Simulation summary

Formula & Space group & Theory & Remark & Result \\
\hline
NaCl-type protactinium nitride & - & r2SCAN & - & unit cell volume (8 atoms) 121.0 Å³ \\
BaSr3H4N4 & Imm2 & PBEsol & - & unit cell volume 370.0 Å³; number of atoms in the cell 24 \\
Cu2ZnSnS4 & I-42m & rev-vdW-DF2 & doubtful & unit cell volume (Z = 2) 321.5 Å³ \\
Y2ScAlN4 & #160 & r2SCAN & - & unit cell volume (hexagonal axes) 293.2 Å³; number of atoms in the cell 24; volume per atom 12.22 Å³ \\